r²SCAN+U predicts that Li3Co3(PO4)4 (space group P1) has an effective density of states for holes at T = 300 K of 4.7e+20 per cm³, an energy separation to the next valence band of the same spin of 0.09 eV and an energy distance to the opposite-spin VBM of 0.03 eV.